NbIr₂ in I4/mmm by vdW-DF => E_f -0.25 eV atom⁻¹
HfPtSn in F-43m by MACE-MPA-0 (a learned potential that was trained on PBE), at its own relaxed structure and not DFT's => E_f -0.99 eV atom⁻¹
V₂FeIr₉ in P4/mmm by PBEsol (remark: not the ground state) => E_f -0.34 eV atom⁻¹
CaAcOs₂N₄ in I4/mmm by r2SCAN => E_f -0.68 eV atom⁻¹
Sr₂AgAu₄Sb₃ in P4̄m2 by r2SCAN+rVV10 => E_f -0.55 eV atom⁻¹
NbNiSi in Pnma by r2SCAN => E_f -0.76 eV atom⁻¹
Fe₂CoNiGe₈ in Immm by SevenNet-l3i5 (machine-learned potential) => E_f -0.06 eV atom⁻¹
AuInSb₂ in Pmm2 by HSE06 (remark: doubtful: it relaxed to a cell whose proportions differ from the given one's by over 8%) => E_f 0.14 eV atom⁻¹
K₄NiPdS₄ in C2/m by PBEsol => E_f -0.92 eV atom⁻¹
Ti₂Pd₂Zn₂InAl in P4̄m2 by PET-OMat-S (machine-learned potential) => E_f -0.43 eV atom⁻¹
Cs₂RhF₅ in P4/mmm by HSE06 => E_f -2.42 eV atom⁻¹
Mn7Ir2Ga in I41/amd by r2SCAN => E_f -0.30 eV atom⁻¹
Rh2Te3 in R-3c by r2SCAN => E_f -0.44 eV atom⁻¹
PaOCl₂ in Pbam by r2SCAN => E_f -2.86 eV atom⁻¹
La₂Cu₂MgO₆ in I4/mmm by r2SCAN+U => E_f -2.45 eV atom⁻¹
Sr₂Cu₂ZnO₂Se₂ in I4/mmm by r2SCAN => E_f -1.61 eV atom⁻¹
NiCuIn in Amm2 by r2SCAN => E_f -0.04 eV atom⁻¹
ordered Sr₂Zn₀.₅Cd₀.₅ in Cmmm by vdW-DF-C09 => E_f -0.16 eV atom⁻¹
HfZr₄Ga in P4/mmm by PET-MAD-S 1.6 (machine-learned potential) => E_f -0.16 eV atom⁻¹
MgPb₂Zn₂S₅ in R3m by PET-OMat-S (machine-learned potential) => E_f -0.65 eV atom⁻¹
BaGd₂Sc₂O₇ in P4₂/mnm by r2SCAN => E_f -3.67 eV atom⁻¹
Nb₂AlMo in P4/mmm by HSE06 (remark: doubtful: it includes the strain energy of another functional's geometry) => E_f -0.22 eV atom⁻¹
Al₂CO in R3̄m by PBEsol => E_f -1.29 eV atom⁻¹
Bi₂SSeTe in C2/m by rev-vdW-DF2 => E_f -0.37 eV atom⁻¹
Ta4AuIn3 in P4/mmm by HSE06 => E_f 0.09 eV atom⁻¹
V₂S₅ in P1 by r2SCAN => E_f -0.85 eV atom⁻¹
K3Sr2PdO6 in C2/m by r2SCAN => E_f -1.69 eV atom⁻¹
Ti₅Te₆Se₂ in C2/m by r2SCAN+rVV10 => E_f -0.99 eV atom⁻¹
CuYTe₂ in I4̄2d by LDA (remark: doubtful: it includes the strain energy of another functional's geometry) => E_f -0.60 eV atom⁻¹
ScPt₃Ga₃ in R3̄ by r2SCAN => E_f -0.89 eV atom⁻¹
YAg₂In₂ in I4/mmm by revTPSS => E_f -0.23 eV atom⁻¹
Mn4GaC in I422 by r2SCAN (remark: not the ground state; doubtful) => E_f 0.73 eV atom⁻¹